compound  space group  case  functional  remark  result
rhombohedral CeNa3Se8Y3  R-3m  -  r²SCAN+rVV10  -  E_hull 43 meV/atom; E_coh 4.76 eV per atom; density ρ 4.56 g/cm3
monoclinic O9RhV3  C2/c  conduction electrons  r²SCAN+SOC  The undoped crystal's own electrons and holes change the coefficient by 10 μV/K or more up to 10¹⁹ per cm³ at 900 K, and the second set's often at heavier doping and lower temperature too. Those values hang on the gap, and on giving electrons and holes the same relaxation time. r2SCAN usually makes a gap too narrow. HSE06 gives these bands a gap of 2.19 eV  Seebeck coefficient S at T = 900 K and doping concentration 1e+18 cm⁻³ -462 uV/K; Seebeck coefficient S at T = 900 K and doping concentration 1e+19 cm⁻³ -511 uV/K; Seebeck coefficient S at T = 900 K and doping concentration 1e+20 cm⁻³ -328 uV/K; Seebeck coefficient S at T = 900 K and doping concentration 1e+21 cm⁻³ -149 uV/K
hexagonal PSr  P-62m  300 K  r²SCAN+rVV10  -  lattice thermal conductivity 5.7 W/(m K); isotope-pure lattice thermal conductivity (LTC) 5.7 W/(m K); lattice thermal conductivity at a grain size of 100 nm 3.5 W/(m K); lattice contribution to the thermal diffusivity 4.2 mm²/s; isochoric heat capacity per unit volume 1.37 MJ/(m³ K); heat-capacity-weighted anharmonic phonon linewidth as a percentage of frequency 1.4
Ba4Pd4Te3Se  Imm2  +2% biaxial strain in the (010) plane  GGA-PBEsol  without LO-TO splitting  highest-frequency Γ mode without LO–TO splitting 152 cm^-1
Y3Mg2Au3In  Amm2  -  r²SCAN  metallic, and in good metals electrons carry most of the heat  bulk modulus divided by modulus of rigidity 2.61; longitudinal acoustic velocity 3.86 km/s; transverse sound velocity 1.95 km/s; average sound speed v_avg 2.18 km/s; Debye temperature θ_D 229 K; minimum lattice thermal conductivity κ_min 0.54 W/(m K)
SiSe2(100) (Ibam)/TiO2(100) (P42/mnm) interface  -  -  r²SCAN+rVV10 with HSE06 band edges  -  valence band offset (film relative to the substrate) 1.95 eV; conduction band offset (film relative to the substrate) 1.24 eV
rhombohedral HfMgO6ScY  R3  -1.2% isotropic strain within the (0001) plane  GGA-PBEsol  -  lowest q = 0 optical phonon frequency ν_opt (minus sign if imaginary) 146.5 cm^-1; ε_∞ (isotropic average) 4.326; static refractive index n(0) averaged over directions 2.080; Δn (n_e − n_o) -0.035
orthorhombic CaPtZn2  Cmcm  -  r²SCAN  -  B_0 58 GPa
orthorhombic iron monoaluminide  Imma  external pressure of 6 GPa  GGA-PBEsol  -  lowest q = 0 optical phonon frequency ν_opt (minus sign if imaginary) 132.7 cm^-1
triclinic MnO6TiV2  P1  -  r²SCAN+U shifted to the HSE06 gap  -  calculated absorption onset relative to the band gap 0.07 eV; threshold energy for direct absorption of 10 per micrometer 2.56 eV; direct optical absorption coefficient α at λ = 589 nm 0.00 per μm; ideal solar cell efficiency for a 0.5 μm thick absorber with direct absorption only 14.9 %
Sr2Pt4Ge3As  P-4m2  -  r²SCAN  -  4s orbital population per As atom (occupied states) 1.7; E_F-referenced center of mass of the occupied As 4s partial DOS -11.64 eV; 4p orbital population per As atom (occupied states) 3.7; E_F-referenced center of mass of the occupied As 4p partial DOS -4.16 eV
thortveitite-type erbium disilicate(110) surface  -  outermost layer 2 O, subsurface Er, from the bulk band edges  HSE  4f levels left out  E_vac − E_VBM 8.1 eV
orthorhombic indium gallium zinc oxide  Cmcm  gallium-site silicon, Δμ at the growth limit of lowest defect ΔH_f  r²SCAN with HSE06 band edges  -  energy of formation for net charge +1 with the electron chemical potential at the VBM -2.73 eV; energy of formation for net charge 0 with the electron chemical potential at the VBM -0.01 eV
rhombohedral I6Li2Te  R-3  -  HSE12s  -  calculated electronic band gap 2.6 eV
LaFeGe2  P-1  -  r²SCAN  -  4s orbital population per Ge atom (occupied states) 1.4; E_F-referenced center of mass of the occupied Ge 4s partial DOS -8.81 eV; 4p orbital population per Ge atom (occupied states) 2.9; E_F-referenced center of mass of the occupied Ge 4p partial DOS -2.96 eV
rhombohedral AgSc3Zn8  R3m  -  r²SCAN  -  plasma frequency ω_p 3.17 eV; rms band velocity at the Fermi level 3.65 ×10⁵ m/s; electrical resistivity times electron MFP 19.0 ×10⁻¹⁶ Ω m²; lowest plasma frequency ω_p 2.75 eV; ħω_p (max) 3.37 eV; ρλ along the most favorable axis 16.6 ×10⁻¹⁶ Ω m²
La8PtSn2  C2/m  -  r²SCAN  -  absorptive part of the interband relative permittivity at 0.5 eV 75; absorptive part of the interband relative permittivity at 0.75 eV 53; absorptive part of the interband relative permittivity at 1 eV 41; absorptive part of the interband relative permittivity at 1.25 eV 33; absorptive part of the interband relative permittivity at 1.5 eV 27; absorptive part of the interband relative permittivity at 2 eV 19
cubic Mg6O8Zr  Fm-3m  vacancy on the oxygen sublattice, Wyck. 24e, frac. coords [0.24, 0, 0]  r²SCAN with HSE06 band edges  The perfect crystal gains by a distortion that a defect or a carrier set off in another calculation, so it is probably unstable at 0 K, and these numbers are for the undistorted form  ZPL position for electron capture by a center of charge +2 3.31 eV; lattice reorganization energy λ (e⁻ capture, initial q = +2) 1.31 eV; average phonon energy ⟨ħω⟩ for electron trapping at a defect of charge +2 61 meV; lower bound on the electron–phonon coupling strength (Huang–Rhys S) for electron capture at defect charge +2 21.3; classical NMP barrier (e⁻ capture, initial charge state +2) 0.77 eV; emission maximum assuming radiative electron capture by a center of charge +2 2.01 eV
hocartite (Ag2FeS4Sn)  -  -  r²SCAN  -  Ag phonon band center 69 cm^-1; Fe phonon band center 173 cm^-1; Sn phonon band center 137 cm^-1; S phonon band center 243 cm^-1
trigonal Ba2La3NbO15Ti3  P3c1  -  DD-r²SCANH with spin-orbit coupling  -  DD-r2SCANH minimum direct gap minus fundamental gap 0.00 eV
Sn3Ge4C  P3m1  -  revTPSS  -  electronic DOS in a window of about ±0.2 eV centered on the Fermi energy 0.130 states/eV per atom
TiGe2(010) (Fddd) contact on CaMg2As2(0001) (P-3m1)  -  -  r²SCAN+rVV10 with HSE06 band edges  this method failed a lab check: a barrier's change between two metals on one substrate  electron barrier height 1.24 eV; hole barrier height 0.602 eV
triclinic Ge12P3Si17  P1  -  r²SCAN  -  plasma frequency ω_p 1.71 eV; rms band velocity at the Fermi level 3.48 ×10⁵ m/s; electrical resistivity times electron MFP 64.3 ×10⁻¹⁶ Ω m²; lowest plasma frequency ω_p 1.44 eV; ħω_p (max) 2.06 eV; ρλ along the most favorable axis 49.3 ×10⁻¹⁶ Ω m²
monoclinic NaO5PPu  C2/c  -  r²SCAN+U  -  depth of the opposite-spin VBM below the overall VBM 1.30 eV; opposite-spin conduction band edge above the CBM 1.45 eV